DFT results

Compound & Symmetry & Method & Remark & Result \\
\hline
orthorhombic Br2OOs & Immm & HSE06+D3(BJ) & - & cell volume (Z = 2) 161.5 Å³ \\
rhombohedral OTl2 & R-3m & rev-vdW-DF2 & - & cell volume (hexagonal axes) 420.0 Å³; number of formula units Z 6 \\
monoclinic BrC2KN2 & C2/m & DFT-r2SCAN & - & cell volume (12 atoms) 280.7 Å³ \\
BiAlSiO5 & P21/c & DFT-r2SCAN & - & cell volume (32 atoms) 375.4 Å³; volume per atom 11.73 Å³ \\
InSe3 & P1 & rev-vdW-DF2 & - & cell volume (Z = 2) 230.6 Å³; volume per atom 28.83 Å³ \\
Cd2OSe & Fdd2 & DFT-PBEsol & doubtful: it relaxed to a cell whose proportions differ from the given one's by over 8% & cell volume 676.9 Å³; number of atoms in the cell 32 \\
trigonal GdLuO3 & P3m1 & DFT-PBEsol & - & cell volume 65.15 Å³; number of atoms in the cell 5 \\
LuPtNiSi2 & I4mm & DFT (LDA) & - & cell volume (10 atoms) 151.7 Å³; volume per atom 15.17 Å³ \\
K2Si4O9 & P63/m & PBE+D3 & - & cell volume 364.8 Å³; number of atoms in the cell 30; volume per atom 12.16 Å³ \\
Ga8NAs7 & R3 & GFN1-xTB (tight binding) & - & cell volume (hexagonal axes, Z = 3) 988.9 Å³ \\
rhombohedral Al3Ni & R-3m & MACE-MPA-0 (machine-learned potential) & - & cell volume (hexagonal axes) 173.6 Å³; number of formula units Z 3; volume per atom 14.46 Å³ \\
orthorhombic Mo7Ta & Immm & DFT-r2SCAN & - & cell volume 254.4 Å³; number of formula units Z 2; volume per atom 15.90 Å³ \\
Co3Ge2 & Pnma & DFT-r2SCAN & - & cell volume (Z = 4) 251.6 Å³ \\
tetragonal Ge25Sn4 & I-4 & DFT-r2SCAN & - & cell volume (58 atoms) 1406 Å³ \\
monoclinic BrLaS & P21/c & DFT-r2SCAN & - & cell volume (Z = 4) 361.4 Å³ \\
tetragonal BaHf2O6Sr & P4/mmm & DFT-PBEsol & - & cell volume 141.3 Å³; number of formula units Z 1 \\